First-principles data

| Compound | Symmetry | Functional | Unit cell volume (Z = 2) [Å³] |
|---|---|---|---|
| tetragonal Pb26CrSe27 | No. 139 | DFT (r2SCAN) | 3148 |